DFT results

PET-OMAD-S (machine-learned potential) gives Hg4Mg3Se2Te5 in R3m an elastic constant C44 of 8.67 GPa, a Poisson's ratio (Hill average) of 0.381, a longitudinal speed of sound in a polycrystal of 2.942 km/s, a transverse speed of sound in a polycrystal of 1.291 km/s and an elastic Debye temperature of 136.4 K.
MACE-MPA-0 (machine-learned potential) predicts that Mg6Au2Pd in P-3m1 has an elastic constant C44 of 11.62 GPa, a Poisson's ratio (Hill average) of 0.361, a longitudinal speed of sound in a polycrystal of 3.553 km/s, a transverse speed of sound in a polycrystal of 1.655 km/s and an elastic Debye temperature of 209.0 K.
PET-OMAD-S (machine-learned potential) predicts that ScTiP in P4/nmm has an elastic constant C44 of 82.42 GPa, a Poisson's ratio (Hill average) of 0.276, a longitudinal speed of sound in a polycrystal of 6.925 km/s, a transverse speed of sound in a polycrystal of 3.850 km/s and an elastic Debye temperature of 505.3 K.
MACE-MPA-0 (machine-learned potential) predicts that CoO6Sb2 in P-31m (remark: not the ground state) has an elastic constant C44 of 45.35 GPa, a Poisson's ratio (Hill average) of 0.297, a longitudinal speed of sound in a polycrystal of 5.749 km/s, a transverse speed of sound in a polycrystal of 3.091 km/s and an elastic Debye temperature of 446.6 K.
MACE-MPA-0 (machine-learned potential) gives AlCoIrTi in P4mm an elastic constant C44 of 105.5 GPa, a Poisson's ratio (Hill average) of 0.329, a longitudinal speed of sound in a polycrystal of 5.597 km/s, a transverse speed of sound in a polycrystal of 2.826 km/s and an elastic Debye temperature of 396.8 K.
PET-OMAD-S (machine-learned potential) predicts that Mg3S2Se4Sn3 in P-3m1 has an elastic constant C44 of 46.08 GPa, a Poisson's ratio (Hill average) of 0.275, a longitudinal speed of sound in a polycrystal of 4.489 km/s, a transverse speed of sound in a polycrystal of 2.502 km/s and an elastic Debye temperature of 295.4 K.
SevenNet-0 (machine-learned potential) predicts that Ca2Nb2Ni11Pd in I4/mmm has an elastic constant C44 of 52.30 GPa, a Poisson's ratio (Hill average) of 0.348, a longitudinal speed of sound in a polycrystal of 4.766 km/s, a transverse speed of sound in a polycrystal of 2.302 km/s and an elastic Debye temperature of 322.2 K.
MACE-MPA-0 (machine-learned potential) gives MgRu3Ta8 in P4/mmm an elastic constant C44 of 84.86 GPa and a Poisson's ratio (Hill average) of 0.361.
PET-MAD-S 1.6+D3(BJ) (machine-learned potential) gives CsKS in P4/nmm an elastic constant C44 of 7.49 GPa, a Poisson's ratio (Hill average) of 0.300, a longitudinal speed of sound in a polycrystal of 3.043 km/s, a transverse speed of sound in a polycrystal of 1.627 km/s and an elastic Debye temperature of 165.4 K.
EAM (force field) gives Cu2Fe3 in R-3m (remark: not the ground state) an elastic constant C44 of 30.70 GPa, a Poisson's ratio (Hill average) of 0.376, a longitudinal speed of sound in a polycrystal of 4.494 km/s, a transverse speed of sound in a polycrystal of 2.006 km/s and an elastic Debye temperature of 295.6 K.
PET-OMat-S (machine-learned potential) gives NiRhTaZn in I-4m2 an elastic constant C44 of 89.14 GPa and a Poisson's ratio (Hill average) of 0.351.
PET-OMat-S (machine-learned potential) gives Np2Te5 in P4_2/nmc an elastic constant C44 of 16.76 GPa, a Poisson's ratio (Hill average) of 0.306, a longitudinal speed of sound in a polycrystal of 3.169 km/s, a transverse speed of sound in a polycrystal of 1.675 km/s and an elastic Debye temperature of 180.3 K.
PET-OMAD-S (machine-learned potential) gives SiTi3Zn2Zr3 in P-62m an elastic constant C44 of 48.78 GPa, a Poisson's ratio (Hill average) of 0.359, a longitudinal speed of sound in a polycrystal of 4.934 km/s, a transverse speed of sound in a polycrystal of 2.314 km/s and an elastic Debye temperature of 298.1 K.
SevenNet-l3i5+D3(BJ) (machine-learned potential) predicts that Ba2O6SnTi in P4/mmm has an elastic constant C44 of 104.3 GPa, a Poisson's ratio (Hill average) of 0.237, a longitudinal speed of sound in a polycrystal of 6.636 km/s, a transverse speed of sound in a polycrystal of 3.895 km/s and an elastic Debye temperature of 538.0 K.
PET-OMat-S (machine-learned potential) gives MoSi2V2 in P4/mbm (at the lattice parameters of Ta2MoSi2) an elastic constant C44 of 69.55 GPa, a Poisson's ratio (Hill average) of 0.242, a longitudinal speed of sound in a polycrystal of 6.004 km/s, a transverse speed of sound in a polycrystal of 3.502 km/s and an elastic Debye temperature of 464.8 K.
MACE-MPA-0 (machine-learned potential) predicts that AsBiSc2 in P4/mmm has an elastic constant C44 of 34.79 GPa, a Poisson's ratio (Hill average) of 0.244, a longitudinal speed of sound in a polycrystal of 4.450 km/s, a transverse speed of sound in a polycrystal of 2.591 km/s and an elastic Debye temperature of 296.2 K.
MACE-MPA-0 (machine-learned potential) predicts that AlMg2Ti in P4/mmm has an elastic constant C44 of 67.02 GPa and a Poisson's ratio (Hill average) of 0.214.
PET-OMat-S (machine-learned potential) gives AsNi6Sn in P4/mmm an elastic constant C44 of 81.48 GPa, a Poisson's ratio (Hill average) of 0.330, a longitudinal speed of sound in a polycrystal of 5.304 km/s, a transverse speed of sound in a polycrystal of 2.670 km/s and an elastic Debye temperature of 387.2 K.
HISS gives L12 Pd3Ti in Pm-3m an elastic constant C44 of 114.5 GPa, a Poisson's ratio (Hill average) of 0.308, a longitudinal speed of sound in a polycrystal of 5.559 km/s, a transverse speed of sound in a polycrystal of 2.926 km/s and an elastic Debye temperature of 398.7 K.
SevenNet-l3i5 (machine-learned potential) gives CGa2GeV4 in P-3m1 an elastic constant C44 of 48.70 GPa, a Poisson's ratio (Hill average) of 0.378, a longitudinal speed of sound in a polycrystal of 5.813 km/s, a transverse speed of sound in a polycrystal of 2.574 km/s and an elastic Debye temperature of 364.4 K.
DFT-HSE06 gives Al2S3 in R-3c an elastic constant C44 of 53.37 GPa, a Poisson's ratio (Hill average) of 0.272, a longitudinal speed of sound in a polycrystal of 8.048 km/s, a transverse speed of sound in a polycrystal of 4.508 km/s and an elastic Debye temperature of 580.1 K.
MACE-MPA-0 (machine-learned potential) gives BiCl6CsMn in P312 an elastic constant C44 of 2.95 GPa, a Poisson's ratio (Hill average) of 0.331, a longitudinal speed of sound in a polycrystal of 2.291 km/s, a transverse speed of sound in a polycrystal of 1.152 km/s and an elastic Debye temperature of 115.4 K.
MACE-MPA-0 (machine-learned potential) predicts that Ag2GaZn in I-4m2 has an elastic constant C44 of 14.60 GPa, a Poisson's ratio (Hill average) of 0.409, a longitudinal speed of sound in a polycrystal of 3.163 km/s, a transverse speed of sound in a polycrystal of 1.241 km/s and an elastic Debye temperature of 163.3 K.
MACE-MPA-0 (machine-learned potential) predicts that CdHgTe3Zn in P3m1 has an elastic constant C44 of 12.36 GPa, a Poisson's ratio (Hill average) of 0.328, a longitudinal speed of sound in a polycrystal of 3.046 km/s, a transverse speed of sound in a polycrystal of 1.540 km/s and an elastic Debye temperature of 158.0 K.